compound, space group, functional, remark, result
LuSc5Rh4, P4/mmm, r²SCAN, -, unit cell volume 187.2 Å³; number of atoms in the cell 10
Cu5Zn4, I4/mmm, r²SCAN, -, unit cell volume (Z = 2) 222.1 Å³
V4HO5, C2, r²SCAN+U, -, unit cell volume (Z = 2) 201.4 Å³
ZrTi2Sn2Se10, C2/m, r²SCAN+D3(BJ), -, unit cell volume (Z = 2) 739.0 Å³
BaSrBi6, P4/mmm, PBE, -, unit cell volume 275.4 Å³; number of formula units Z 1
MnFe5Co6, Immm, r²SCAN, -, unit cell volume (24 atoms) 276.0 Å³; volume per atom 11.50 Å³
Ce3In4Ge, I4/mcm, r²SCAN+rVV10, -, unit cell volume (Z = 4) 860.2 Å³
Cu2MnZrSe4, Fmm2, optPBE-vdW, -, unit cell volume 779.4 Å³; number of atoms in the cell 32
BeSe, P-3m1, rev-vdW-DF2, -, unit cell volume (Z = 2) 73.43 Å³
RbAgGe2, P4/mmm, PBEsol, -, unit cell volume 188.4 Å³; number of formula units Z 1
Sc8CuIn3, P63mc, r²SCAN, -, unit cell volume (24 atoms) 533.5 Å³
Fe2O3, R-3c, r²SCAN, "doubtful: the run may have ended in a false, metastable or unconverged electronic or spin state", unit cell volume (hexagonal axes) 261.4 Å³; number of formula units Z 6
Fe2Co2PtNi, Amm2, PBEsol, -, unit cell volume 138.7 Å³; number of formula units Z 2
YAlCO, P63mc, MACE-MPA-0+D3(BJ) (machine-learned potential), -, unit cell volume (Z = 2) 106.6 Å³
half-Heusler LiZnP, -, optB88-vdW, -, unit cell volume 192.2 Å³; number of atoms in the cell 12; volume per atom 16.02 Å³
Ti2MoAlN2, Imm2, PBEsol, -, unit cell volume 141.9 Å³; number of atoms in the cell 12